{"formula": "Sr2GeTe2S2", "sg": "P21/m", "xc": "r2SCAN+rVV10 shifted to the HSE06 gap", "calculated offset of the absorption onset above the band gap [eV]": 0.88, "E_onset (direct absorption, α = 10/μm) [eV]": 2.33, "α_dir(589 nm) [per μm]": 2.0, "photovoltaic efficiency limit of a 0.5 μm film from direct optical transitions [%]": 14.6}
{"formula": "TlIn5Br6", "sg": "C2/m", "xc": "r2SCAN+rVV10 shifted to the HSE06 gap", "calculated offset of the absorption onset above the band gap [eV]": 0.02, "E_onset (direct absorption, α = 10/μm) [eV]": 2.74, "α_dir(589 nm) [per μm]": 4.6, "photovoltaic efficiency limit of a 0.5 μm film from direct optical transitions [%]": 27.3}
{"formula": "RbKFe2Se4", "sg": "C2", "xc": "r2SCAN+rVV10 shifted to the HSE06 gap", "calculated offset of the absorption onset above the band gap [eV]": 0.24, "E_onset (direct absorption, α = 10/μm) [eV]": 2.63, "α_dir(589 nm) [per μm]": 0.00, "photovoltaic efficiency limit of a 0.5 μm film from direct optical transitions [%]": 15.1}
{"formula": "CaHfN2", "sg": "R-3m", "xc": "r2SCAN shifted to the HSE06 gap", "calculated offset of the absorption onset above the band gap [eV]": 0.88, "E_onset (direct absorption, α = 10/μm) [eV]": 2.45, "α_dir(589 nm) [per μm]": 0.00, "photovoltaic efficiency limit of a 0.5 μm film from direct optical transitions [%]": 8.7}
{"formula": "CsCu3Sc2S5", "sg": "Cmcm", "xc": "r2SCAN shifted to the HSE06 gap", "calculated offset of the absorption onset above the band gap [eV]": 0.20, "E_onset (direct absorption, α = 10/μm) [eV]": 2.71, "α_dir(589 nm) [per μm]": 0.00, "photovoltaic efficiency limit of a 0.5 μm film from direct optical transitions [%]": 14.9}
{"formula": "SrYCuTeS2", "sg": "Cmcm", "xc": "r2SCAN+rVV10 shifted to the HSE06 gap", "calculated offset of the absorption onset above the band gap [eV]": 1.18, "E_onset (direct absorption, α = 10/μm) [eV]": 3.25, "α_dir(589 nm) [per μm]": 0.55, "photovoltaic efficiency limit of a 0.5 μm film from direct optical transitions [%]": 11.4}
{"formula": "Na2ZrI6", "sg": "R-3", "xc": "r2SCAN shifted to the HSE06 gap with spin–orbit coupling", "calculated offset of the absorption onset above the band gap [eV]": 0.12, "E_onset (direct absorption, α = 10/μm) [eV]": 2.71, "α_dir(589 nm) [per μm]": 0.00, "photovoltaic efficiency limit of a 0.5 μm film from direct optical transitions [%]": 13.0}
{"formula": "Cs2RbRhO2", "sg": "Pnnm", "xc": "r2SCAN+rVV10 shifted to the HSE06 gap", "calculated offset of the absorption onset above the band gap [eV]": 0.09, "E_onset (direct absorption, α = 10/μm) [eV]": 3.22, "α_dir(589 nm) [per μm]": 0.00, "photovoltaic efficiency limit of a 0.5 μm film from direct optical transitions [%]": 7.1}
{"formula": "K3NbSe4", "sg": "Pnma", "xc": "r2SCAN+rVV10 shifted to the HSE06 gap", "calculated offset of the absorption onset above the band gap [eV]": 0.23, "E_onset (direct absorption, α = 10/μm) [eV]": 3.01, "α_dir(589 nm) [per μm]": 0.00, "photovoltaic efficiency limit of a 0.5 μm film from direct optical transitions [%]": 5.8}
{"formula": "K4V2S7", "sg": "C2/m", "xc": "r2SCAN+rVV10 shifted to the HSE06 gap", "calculated offset of the absorption onset above the band gap [eV]": 0.03, "E_onset (direct absorption, α = 10/μm) [eV]": 2.07, "photovoltaic efficiency limit of a 0.5 μm film from direct optical transitions [%]": 25.5}
{"formula": "BaYAuSe3", "sg": "P21/m", "xc": "r2SCAN+rVV10 shifted to the HSE06 gap", "calculated offset of the absorption onset above the band gap [eV]": 0.11, "E_onset (direct absorption, α = 10/μm) [eV]": 3.03, "α_dir(589 nm) [per μm]": 2.9, "photovoltaic efficiency limit of a 0.5 μm film from direct optical transitions [%]": 24.9}
{"formula": "RbMnPuO6", "sg": "P312", "xc": "r2SCAN shifted to the HSE06 gap", "calculated offset of the absorption onset above the band gap [eV]": 0.04, "E_onset (direct absorption, α = 10/μm) [eV]": 3.14, "α_dir(589 nm) [per μm]": 0.00, "photovoltaic efficiency limit of a 0.5 μm film from direct optical transitions [%]": 8.6}
{"formula": "Tl2HgUI6", "sg": "P1", "xc": "r2SCAN+U shifted to the HSE06 gap", "calculated offset of the absorption onset above the band gap [eV]": 0.11, "E_onset (direct absorption, α = 10/μm) [eV]": 4.18, "α_dir(589 nm) [per μm]": 0.00, "photovoltaic efficiency limit of a 0.5 μm film from direct optical transitions [%]": 11.7}
{"formula": "LaBiS3", "sg": "P21/c", "xc": "r2SCAN+rVV10 shifted to the HSE06 gap", "calculated offset of the absorption onset above the band gap [eV]": 0.22, "E_onset (direct absorption, α = 10/μm) [eV]": 2.81, "α_dir(589 nm) [per μm]": 0.00, "photovoltaic efficiency limit of a 0.5 μm film from direct optical transitions [%]": 11.9}
{"formula": "CaZn3V4O12", "sg": "P-1", "xc": "r2SCAN+U shifted to the HSE06 gap", "calculated offset of the absorption onset above the band gap [eV]": 0.20, "E_onset (direct absorption, α = 10/μm) [eV]": 2.45, "α_dir(589 nm) [per μm]": 0.00, "photovoltaic efficiency limit of a 0.5 μm film from direct optical transitions [%]": 15.5}
{"formula": "CsCr2ThO8", "sg": "P-1", "xc": "r2SCAN+U shifted to the HSE06 gap", "calculated offset of the absorption onset above the band gap [eV]": 0.16, "E_onset (direct absorption, α = 10/μm) [eV]": 2.23, "α_dir(589 nm) [per μm]": 0.49, "photovoltaic efficiency limit of a 0.5 μm film from direct optical transitions [%]": 12.3}
{"formula": "Ca3ZnON2", "sg": "P4/mmm", "xc": "r2SCAN shifted to the HSE06 gap", "calculated offset of the absorption onset above the band gap [eV]": 1.33, "E_onset (direct absorption, α = 10/μm) [eV]": 3.15, "α_dir(589 nm) [per μm]": 0.00, "photovoltaic efficiency limit of a 0.5 μm film from direct optical transitions [%]": 3.8}
{"formula": "YCuSnSe3", "sg": "P21/m", "xc": "r2SCAN shifted to the HSE06 gap", "calculated offset of the absorption onset above the band gap [eV]": 0.42, "E_onset (direct absorption, α = 10/μm) [eV]": 2.50, "α_dir(589 nm) [per μm]": 0.90, "photovoltaic efficiency limit of a 0.5 μm film from direct optical transitions [%]": 18.4}
{"formula": "BaCdSb", "sg": "C2/m", "xc": "r2SCAN+rVV10 shifted to the HSE06 gap", "calculated offset of the absorption onset above the band gap [eV]": 0.46, "E_onset (direct absorption, α = 10/μm) [eV]": 1.72, "α_dir(589 nm) [per μm]": 33, "photovoltaic efficiency limit of a 0.5 μm film from direct optical transitions [%]": 16.4}
{"formula": "CuGeF5", "sg": "Immm", "xc": "r2SCAN shifted to the HSE06 gap", "calculated offset of the absorption onset above the band gap [eV]": 0.01, "E_onset (direct absorption, α = 10/μm) [eV]": 1.56, "α_dir(589 nm) [per μm]": 9.6, "photovoltaic efficiency limit of a 0.5 μm film from direct optical transitions [%]": 30.9}
{"formula": "Ca2MnO4 (dicalcium manganate)", "sg": "Cmce", "xc": "r2SCAN+U shifted to the HSE06 gap", "calculated offset of the absorption onset above the band gap [eV]": 0.24, "E_onset (direct absorption, α = 10/μm) [eV]": 3.48, "α_dir(589 nm) [per μm]": 0.00, "photovoltaic efficiency limit of a 0.5 μm film from direct optical transitions [%]": 5.2}
{"formula": "Co2OF3", "sg": "C2/m", "xc": "r2SCAN+U shifted to the HSE06 gap", "calculated offset of the absorption onset above the band gap [eV]": 0.27, "E_onset (direct absorption, α = 10/μm) [eV]": 2.45, "α_dir(589 nm) [per μm]": 0.00, "photovoltaic efficiency limit of a 0.5 μm film from direct optical transitions [%]": 16.4}
{"formula": "CsBa2Ni2H11", "sg": "I4/mmm", "xc": "r2SCAN shifted to the HSE06 gap", "calculated offset of the absorption onset above the band gap [eV]": 0.00, "photovoltaic efficiency limit of a 0.5 μm film from direct optical transitions [%]": 33.0}
{"formula": "LiPbNpO5", "sg": "C2/c", "xc": "r2SCAN shifted to the HSE06 gap with spin–orbit coupling", "calculated offset of the absorption onset above the band gap [eV]": 0.05, "E_onset (direct absorption, α = 10/μm) [eV]": 3.52, "α_dir(589 nm) [per μm]": 0.00, "photovoltaic efficiency limit of a 0.5 μm film from direct optical transitions [%]": 8.2}